Simulation summary

We ran r2SCAN on the (011̄2) surface plane of YScNbN₃ (P3m1) and found that its surface formation energy is 1.27 J m⁻².
When PbCu2O3 (Pmmn) is calculated with LDA (remark: doubtful: it includes the strain energy of another functional's geometry), the ΔE_f is -0.80 eV per atom.